Simulation summary

In2NP [P-4m2]
functional: MACE-MPA-0 (machine-learned potential)
unit cell volume (4 atoms): 81.82 Å³

MgCd$_{3}$Se$_{4}$ [C2/m]
functional: r2SCAN
unit-cell volume: 359.0 Å³
number of formula units Z: 2
volume per atom: 22.44 Å³

tetragonal calcium tungstate
functional: HSE06
volume of the unit cell (24 atoms): 315.8 Å³

sodium azide [R$\bar{3}$m]
functional: PET-OMAD-S (machine-learned potential)
volume of the conventional unit cell (hexagonal axes, Z = 3): 175.9 Å³
volume per atom: 14.66 Å³

copper ditelluride [Pa$\bar{3}$]
functional: r2SCAN
unit-cell volume: 292.4 Å³
number of atoms in the cell: 12

La$_{3}$Sn [Pm$\bar{3}$m]
functional: r2SCAN+rVV10
volume of the unit cell (4 atoms): 125.8 Å³
volume per atom: 31.45 Å³

FePdSb$_{6}$ [C2/m]
functional: r2SCAN
cell volume: 790.1 Å³
number of formula units Z: 4

HfGeSi$_{2}$O$_{8}$ [P222$_{1}$]
functional: MACE-MPA-0 (machine-learned potential)
conventional cell volume: 255.1 Å³
number of atoms in the cell: 24

Sr$_{2}$SbNbO$_{6}$ [Amm2]
functional: PBEsol
unit-cell volume: 294.8 Å³
number of formula units Z: 2
volume per atom: 14.74 Å³

Li$_{2}$BiNi$_{3}$O$_{8}$ [P4$_{3}$32]
functional: r2SCAN+U
volume of the conventional unit cell: 588.0 Å³
number of formula units Z: 4
volume per atom: 10.50 Å³

Sb$_{2}$S$_{2}$Se [Immm]
functional: LDA
volume of the unit cell: 264.3 Å³
number of formula units Z: 2
volume per atom: 26.43 Å³

KCdNiCl$_{6}$ [C2]
functional: r2SCAN+U+rVV10
unit cell volume (Z = 2): 478.3 Å³